Computed values

compound & symmetry & functional & unit cell volume (hexagonal axes) [Å³] & number of atoms in the cell \\
\hline
Sn2Si3Ge5 & R3m, rhombohedral & PET-OMat-S (machine-learned potential) & 749.5 & 30 \\